Computed values

| Crystal | Symmetry | Functional | ΔHf [eV/atom] |
|---|---|---|---|
| Li₆NBr₃ | Ibca | DFT-r2SCAN | -1.24 |